Simulation summary

r2SCAN meta-GGA predicts that CaCuP (calcium copper phosphide) (space group P6_3/mmc) has a crystallographic density D_x of 4.08 g/cm^3, a decomposition energy ΔE_d (compound minus competing phases) of -133 meV atom⁻¹, a cohesive energy of the solid of 4.13 eV/atom and a N(E_F) of 0.04 per eV per atom.
r²SCAN+U+rVV10 predicts that RbMnBrCl2 (space group R-3m) has a ΔE_hull of 23 meV atom⁻¹ and a crystallographic density D_x of 3.45 g/cm^3.
r²SCAN+rVV10 gives Bi2Se3 on PbI2 a binding energy E_b of 10.25 meV/Å² and a d_interlayer of 3.563 Å.
r²SCAN+rVV10 predicts that CsSn2Cl5 (cesium tin chloride) (space group I4/mcm) has an electron density-of-states effective mass of 1.4 m₀, a N_C (300 K) of 4.3e+19 cm⁻³, an energy separation to the next conduction band of 0.31 eV, an effective mass of holes of 2.8 m₀, a density-of-states mass m_d* for holes of 6.0 m₀ and a N_V (300 K) of 3.6e+20 cm⁻³.